Simulation summary

r2SCAN+rVV10 predicts that Sr5CaSe6 (#12) (T = 600 K) has a cubic anharmonic force as a percentage of the harmonic force at classical thermal displacements of 26 and a percentage contribution of four-phonon processes to the scattering of heat-carrying phonons of 19.
r2SCAN+rVV10 gives AuF (P21/m) (at 600 K) a cubic anharmonic force as a percentage of the harmonic force at classical thermal displacements of 26, a percentage contribution of four-phonon processes to the scattering of heat-carrying phonons of 27 and a coherence contribution to lattice thermal conductivity in percent of 4.
DFT (r2SCAN) predicts that Cu2Ga2Se3S (C2) (at 600 K) has a cubic anharmonic force as a percentage of the harmonic force at classical thermal displacements of 30, a percentage contribution of four-phonon processes to the scattering of heat-carrying phonons of 22 and a coherence contribution to lattice thermal conductivity in percent of 5.
DFT (r2SCAN) gives SrZnOTe (#186) (T = 300 K) a cubic anharmonic force as a percentage of the harmonic force at classical thermal displacements of 23, a percentage contribution of four-phonon processes to the scattering of heat-carrying phonons of 11 and a coherence contribution to lattice thermal conductivity in percent of 1.
DFT (r2SCAN) predicts that γ-Sn3N4 (T = 600 K) has a cubic anharmonic force as a percentage of the harmonic force at classical thermal displacements of 19, a percentage contribution of four-phonon processes to the scattering of heat-carrying phonons of 5 and a coherence contribution to lattice thermal conductivity in percent of 3.
r2SCAN+rVV10 gives NiPtS4 (P2/m) (at 600 K) a cubic anharmonic force as a percentage of the harmonic force at classical thermal displacements of 20, a percentage contribution of four-phonon processes to the scattering of heat-carrying phonons of 9 and a coherence contribution to lattice thermal conductivity in percent of 0.00.
r2SCAN+rVV10 predicts that LiBaP (#194) (T = 300 K) has a cubic anharmonic force as a percentage of the harmonic force at classical thermal displacements of 17, a percentage contribution of four-phonon processes to the scattering of heat-carrying phonons of 8 and a coherence contribution to lattice thermal conductivity in percent of 2.
DFT (r2SCAN) predicts that Ba3In2(PO4)4 (#14) (T = 300 K) has a cubic anharmonic force as a percentage of the harmonic force at classical thermal displacements of 13, a percentage contribution of four-phonon processes to the scattering of heat-carrying phonons of 14 and a coherence contribution to lattice thermal conductivity in percent of 26.
r2SCAN+rVV10 gives CuInTe2 (#31) (T = 300 K) a cubic anharmonic force as a percentage of the harmonic force at classical thermal displacements of 23, a percentage contribution of four-phonon processes to the scattering of heat-carrying phonons of 16 and a coherence contribution to lattice thermal conductivity in percent of 1.
r2SCAN+U gives SrFe2O4 (#11) (T = 300 K) a cubic anharmonic force as a percentage of the harmonic force at classical thermal displacements of 15, a percentage contribution of four-phonon processes to the scattering of heat-carrying phonons of 4 and a coherence contribution to lattice thermal conductivity in percent of 5.
DFT (r2SCAN) predicts that Rb2SnO2 (P212121) (at 300 K) has a cubic anharmonic force as a percentage of the harmonic force at classical thermal displacements of 25, a percentage contribution of four-phonon processes to the scattering of heat-carrying phonons of 16 and a coherence contribution to lattice thermal conductivity in percent of 23.
DFT (r2SCAN) predicts that La2MgZnS5 (#36) (T = 600 K) has a cubic anharmonic force as a percentage of the harmonic force at classical thermal displacements of 26, a percentage contribution of four-phonon processes to the scattering of heat-carrying phonons of 10 and a coherence contribution to lattice thermal conductivity in percent of 24.
DFT (r2SCAN) predicts that Li3CeSb2 (#164) (T = 600 K) has a cubic anharmonic force as a percentage of the harmonic force at classical thermal displacements of 28, a percentage contribution of four-phonon processes to the scattering of heat-carrying phonons of 27 and a coherence contribution to lattice thermal conductivity in percent of 8.
DFT (r2SCAN) gives La3Si2O8Cl (#15) (T = 300 K) a cubic anharmonic force as a percentage of the harmonic force at classical thermal displacements of 14, a percentage contribution of four-phonon processes to the scattering of heat-carrying phonons of 14 and a coherence contribution to lattice thermal conductivity in percent of 27.
r2SCAN+rVV10 gives ordered W0.5Mo0.5S2 (#187) (T = 300 K) a cubic anharmonic force as a percentage of the harmonic force at classical thermal displacements of 11, a percentage contribution of four-phonon processes to the scattering of heat-carrying phonons of 4 and a coherence contribution to lattice thermal conductivity in percent of 0.00.
r2SCAN+rVV10 gives Ga2TeSe2 (#109) (T = 300 K) a cubic anharmonic force as a percentage of the harmonic force at classical thermal displacements of 19, a percentage contribution of four-phonon processes to the scattering of heat-carrying phonons of 14 and a coherence contribution to lattice thermal conductivity in percent of 2.
DFT (r2SCAN) predicts that LiInP2O7 (#4) (T = 300 K) has a cubic anharmonic force as a percentage of the harmonic force at classical thermal displacements of 13, a percentage contribution of four-phonon processes to the scattering of heat-carrying phonons of 28 and a coherence contribution to lattice thermal conductivity in percent of 11.
r2SCAN+U predicts that Mn3(BO3)2 (#58) (T = 300 K) has a cubic anharmonic force as a percentage of the harmonic force at classical thermal displacements of 14, a percentage contribution of four-phonon processes to the scattering of heat-carrying phonons of 7 and a coherence contribution to lattice thermal conductivity in percent of 11.
DFT (r2SCAN) predicts that zircon-type ScPO4 (#141) (T = 300 K) has a cubic anharmonic force as a percentage of the harmonic force at classical thermal displacements of 13, a percentage contribution of four-phonon processes to the scattering of heat-carrying phonons of 7 and a coherence contribution to lattice thermal conductivity in percent of 4.
DFT (r2SCAN) predicts that La3CuSnS7 (#173) (T = 600 K) has a cubic anharmonic force as a percentage of the harmonic force at classical thermal displacements of 27, a percentage contribution of four-phonon processes to the scattering of heat-carrying phonons of 12 and a coherence contribution to lattice thermal conductivity in percent of 21.
DFT (r2SCAN) gives Ag2CuAsS4 (#82) (T = 300 K) a cubic anharmonic force as a percentage of the harmonic force at classical thermal displacements of 24, a percentage contribution of four-phonon processes to the scattering of heat-carrying phonons of 39 and a coherence contribution to lattice thermal conductivity in percent of 35.
DFT (r2SCAN) predicts that AuGaCr4S8 (#216) (T = 600 K) has a cubic anharmonic force as a percentage of the harmonic force at classical thermal displacements of 24, a percentage contribution of four-phonon processes to the scattering of heat-carrying phonons of 18 and a coherence contribution to lattice thermal conductivity in percent of 11.
DFT (r2SCAN) predicts that RbHoO2 (#166) (T = 300 K) has a cubic anharmonic force as a percentage of the harmonic force at classical thermal displacements of 18, a percentage contribution of four-phonon processes to the scattering of heat-carrying phonons of 13 and a coherence contribution to lattice thermal conductivity in percent of 2.
DFT (r2SCAN) predicts that YSc5N6 (#12) (T = 300 K) has a cubic anharmonic force as a percentage of the harmonic force at classical thermal displacements of 10 and a percentage contribution of four-phonon processes to the scattering of heat-carrying phonons of 5.